Simulation summary

compound	symmetry	functional	remark	result
Eu4AgAs	Cmmm	r2SCAN+D3(BJ)	-	volume of the unit cell (Z = 2) 362.3 Å³
monoclinic TlUCl5	C2/c	r2SCAN+U	-	volume of the conventional unit cell 967.7 Å³; number of formula units Z 4
Ag2As2S3Te3	Cm	MACE-MPA-0 (machine-learned potential)	-	volume of the conventional unit cell 565.6 Å³; number of formula units Z 2
monoclinic Ba2Sr2HfSnS8	Pm	MACE-MPA-0+D3(BJ) (machine-learned potential)	-	volume of the unit cell 392.0 Å³; number of formula units Z 1
trigonal Ta3Mn3C	P-31m	r²SCAN	-	unit cell volume 216.9 Å³; number of formula units Z 2
TiNb5Mo6	Immm	PET-MAD-S 1.6 (machine-learned potential)	-	volume of the conventional unit cell (24 atoms) 402.0 Å³
tetragonal MnCoSn4	I422	GGA-PBE	not the ground state	volume of the unit cell (12 atoms) 233.5 Å³; volume per atom 19.46 Å³
tetragonal ordered Pt2Ge0.5Si0.5	P4/mmm	SCAN	-	volume of the unit cell 93.30 Å³; number of atoms in the cell 6
Cr3S4	C2/m	PET-OMat-S (machine-learned potential)	not the ground state	cell volume V (Z = 2) 230.8 Å³
YScAu2Ge2	P3m1	GGA-PBEsol	-	volume of the conventional unit cell 115.4 Å³; number of atoms in the cell 6
tetragonal In2PoSe2	I4_1md	r2SCAN+rVV10	-	unit-cell volume (Z = 4) 681.6 Å³
cubic Mo3Ru	Pm-3n	r²SCAN	-	unit cell volume 121.8 Å³; number of atoms in the cell 8; volume per atom 15.23 Å³
trigonal In3Al3NP5	P3m1	HISS	-	unit cell volume (12 atoms) 251.1 Å³
full-Heusler LiPd2Ge	-	r2SCANh	-	volume of the conventional unit cell 217.0 Å³; number of formula units Z 4
HfPd3Zn2	P4/mmm	r²SCAN	-	unit cell volume 93.10 Å³; number of atoms in the cell 6
tetragonal zinc dibromide (ZnBr2)	I4_1/acd	r2SCAN+D3	-	cell volume (96 atoms) 2781 Å³; volume per atom 28.97 Å³